Computed values

## NbTiSi (space group P-62m)
mBEEF results
unit cell volume (9 atoms): 140.5 Å³